Formula; Symmetry; Case; Functional; Remark; Result
orthorhombic CdBe3S3Se; Pmm2, orthorhombic; [100] axis strained uniaxially by -1.5%; HSE06; -; "lattice constant a 3.557 Å; lattice constant b 3.614 Å; c 10.72 Å; mass per unit volume 3.790 g/cm^3; mean NN distance 2.187 Å; minimum first-shell coordination distance d_min of Cd 2.499 Å"
monoclinic Ce2UAs2N2; C2/m, monoclinic; -; r2SCAN; -; "formation energy relative to the convex hull 34 meV/atom; cohesive energy E_c 5.74 eV/atom; mass per unit volume 7.90 g/cm^3; E_form (SOC) -1.658 eV/atom"
TaNbV4; F-43m; -; r2SCAN; -; computed VBM–CBM gap 0.00 eV
tetragonal LaAg6Al2; P4/mmm, tetragonal; -; r2SCAN; -; "imaginary dielectric function ε_2 (interband only) at 0.5 eV 74; imaginary dielectric function ε_2 (interband only) at 0.75 eV 60; imaginary dielectric function ε_2 (interband only) at 1 eV 49; imaginary dielectric function ε_2 (interband only) at 1.25 eV 30; imaginary dielectric function ε_2 (interband only) at 1.5 eV 22; imaginary dielectric function ε_2 (interband only) at 2 eV 14"
hexagonal Ti4AuC2Sb; P-6m2, hexagonal; -; r2SCAN; -; "per-atom electron population of the occupied Sb(5s) states 1.6; occupied Sb 5s band center relative to the Fermi level -10.40 eV; per-atom electron population of the occupied Sb(5p) states 3.5"
Cs2Ga2O(BO3)2; P21/c; -; r2SCAN; -; conduction-band effective mass 0.47 m0
cubic Fr2YAgCl6; Fm-3m, cubic; -; r2SCAN+rVV10; -; E_form -2.21 eV/atom
orthorhombic perovskite gadolinium orthogallate; -; -; r2SCAN; -; "site magnetic moment (max.) 6.86 Bohr magnetons; J_s 0.00 T; FM stabilisation energy against the most favourable competing order -2 meV per magnetic atom"
tetragonal FrCs2TaO4; I-42m, tetragonal; -; MS1; -; computed minimum vertical band gap 3.781 eV
Sc2C; P-3m1; -; r2SCAN; -; V/N 18.0 Å^3/atom
orthorhombic PdRhTe; Pnma, orthorhombic; -; r2SCAN; -; "width of the energy range where the principal components of Re ε differ in sign 0.00 eV; average interband dielectric loss factor ε″ over the 800–2500 nm band 35"
orthorhombic Cr2Rh5Ir; Amm2, orthorhombic; -; r2SCAN; -; V/N 13.5 Å^3/atom
rhombohedral Li8PbO6 (octalithium plumbate); R-3, rhombohedral; Cl-on-O substitution (ClO), in the growth environment that most promotes this defect; r2SCAN with HSE06 band edges; further charges may be stable; "defect formation energy ΔH_D,q (q = +1, E_F = E_V) -0.39 eV; defect formation energy ΔH_D,q (q = -1, E_F = E_V) 6.57 eV"
LaMg5Rh2; Immm; -; r2SCAN; -; compression modulus 61 GPa
orthorhombic PtNiGeSi; Pmm2, orthorhombic; 2.5 GPa; SevenNet-0 (machine-learned potential); -; min. optical phonon freq. at Γ (imag. as negative) 102.7 cm^-1
monoclinic Na2Zn3(SeO3)4; C2/c, monoclinic; -; HSE06; -; computed VBM–CBM gap 5.12 eV